tetragonal SrAl2S4 (I-4) by r²SCAN → conventional cell volume 341.0 Å³, number of atoms in the cell 14, volume per atom 24.36 Å³